Within r2SCANh, CrNdOS in R$\bar{3}$m, rhombohedral is found to have a conventional cell volume (hexagonal axes, 24 atoms) of 428.2 Å³.
GeO$_{14}$Sc$_{4}$Si$_{3}$ in R$\bar{3}$m, rhombohedral was studied in r2SCAN, where its conventional cell volume (hexagonal axes) equals 619.6 Å³, its number of formula units Z equals 3 and its volume per atom equals 9.388 Å³.
Within vdW-DF2, MgY3Al2 in P4/mmm is found to have a conventional cell volume (6 atoms) of 152.5 Å³ and a volume per atom of 25.41 Å³.
TaRhZn2 in Cmm2 was studied in PBEsol, where its conventional cell volume equals 116.4 Å³ and its number of atoms in the cell equals 8.